Calculated properties

LaZnPO [R-3m, no. 166], at 600 K / r2SCAN / lattice thermal conductivity 4.3 W/(m K) / isotopically pure lattice thermal conductivity 4.3 W/(m K) / lattice thermal conductivity in 100 nm grains 2.9 W/(m K) / lattice thermal diffusivity 2.0 mm²/s / isochoric heat capacity 2.18 MJ/(m³ K) / heat capacity weighted anharmonic linewidth percent of frequency 5.0
SrAlSiH [P3m1, no. 156], at 300 K / r2SCAN / lattice thermal conductivity (a) 11 W/(m K) / lattice thermal conductivity (b) 11 W/(m K) / lattice thermal conductivity (c) 6.8 W/(m K)
Y4N2Te2S [C2/m, no. 12], at 300 K / r2SCAN / lattice thermal conductivity 4.4 W/(m K) / isotopically pure lattice thermal conductivity 4.4 W/(m K) / lattice thermal conductivity in 100 nm grains 3.1 W/(m K) / lattice thermal diffusivity 2.9 mm²/s / isochoric heat capacity 1.51 MJ/(m³ K) / heat capacity weighted anharmonic linewidth percent of frequency 1.4
CsCl-type cobalt monosilicide [Pm-3m, no. 221], at 300 K / r2SCAN (remark: These force constants put the top of the spectrum at 397 cm⁻¹, where frozen waves give 421, so the fit is doubtful; metallic, and in good metals electrons carry most of the heat; the lattice part leaves out scattering by electrons, so may be too high) / lattice thermal conductivity 11 W/(m K) / isotopically pure lattice thermal conductivity 11 W/(m K) / lattice thermal conductivity in 100 nm grains 9.4 W/(m K) / lattice thermal diffusivity 3.2 mm²/s / isochoric heat capacity 3.43 MJ/(m³ K) / heat capacity weighted anharmonic linewidth percent of frequency 1.4; vs observed: CoSi (P213): thermal conductivity = 13 W/(m K) (298 K)